Computed values

Within r2SCAN, BaPaMoO₆ (No. 163) is found to have an electron band mass of 2.30 m₀.

Within r2SCAN+rVV10, Im-3m Ta(111) on Fd-3m ZrMo2(111) is found to have an interface separation energy of 5.48 J/m2, a d_min (film–substrate) of 2.58 Å and a contact potential difference V_CPD of -0.766 eV.

Within HSE06, Hf at the Ti position (Hf(Ti)) in Zr₃Ti₃GaSb₂ (No. 189) (Hf doping level: 11.1%) is found to have a near-Fermi-level density of states (DOS, window half-width ≈ 0.4 eV) of 0.296 states/eV per atom.

a β-Al₁.₅In₀.₅O₃/β-Al₀.₅In₀.₂₅Ga₁.₂₅O₃ heterostructure on β-Al₀.₅Ga₁.₅O₃(010) was studied in a dielectric-dependent hybrid + spin-orbit coupling (remark: this method failed a lab check: barrier for holes), where its valence band discontinuity ΔE_v (positive if higher in β-Al₁.₅In₀.₅O₃) equals -0.378 eV.